crystal, space group, functional, remark, result
fluorite CaF2, -, DFT-LDA, -, unit cell volume (12 atoms) 154.6 Å³
LaAgH3, "Pm-3m, no. 221", BEEF-vdW, -, unit-cell volume (Z = 1) 63.00 Å³; volume per atom 12.60 Å³
MgCdTe2, P3m1, DFT-LDA, -, unit cell volume 131.3 Å³; number of formula units Z 1; volume per atom 32.83 Å³
ZnNiS2, "Pc, no. 7", r²SCAN+rVV10, -, cell volume V (Z = 4) 291.5 Å³
In6P4SbAs, "Pm, no. 6", GGA-PBEsol, -, unit cell volume 327.2 Å³; number of formula units Z 1
Pt4GeSi3, "Pm, no. 6", GGA-PBE, -, unit cell volume (8 atoms) 126.0 Å³; volume per atom 15.75 Å³
MgLa2FeS6, "R-3, no. 148", HSE, doubtful, "conventional cell volume (hexagonal axes, 30 atoms) 606.5 Å³"
BaInReO6, "P-6c2, no. 188", r²SCANh, -, conventional cell volume 285.1 Å³; number of atoms in the cell 18
Y2Ag4In3, P-3m1, SevenNet-l3i5 (machine-learned potential), -, cell volume V (9 atoms) 200.3 Å³
NaIn5I6, C2/m, r²SCAN+rVV10, -, volume of the conventional unit cell 947.5 Å³; number of atoms in the cell 24
Zn2PN3, Cmce, optPBE-vdW, -, volume of the conventional unit cell (Z = 8) 502.4 Å³
GaAlSb2, "I-42d, no. 122", r²SCAN+rVV10, -, cell volume 461.4 Å³; number of atoms in the cell 16
Al2SiO5, "I4_1/amd, no. 141", GGA-PBEsol, -, volume of the conventional unit cell 321.3 Å³; number of formula units Z 4
InAsO4, "I-4, no. 82", r²SCAN, -, cell volume V 226.8 Å³; number of formula units Z 2
Sc2Co2Ni15, "R-3m, no. 166", r²SCAN, -, unit-cell volume (hexagonal axes) 673.7 Å³; number of formula units Z 3
C2H6NI2, "P-1, no. 2", r²SCAN+rVV10, -, unit cell volume 312.6 Å³; number of formula units Z 2; volume per atom 14.21 Å³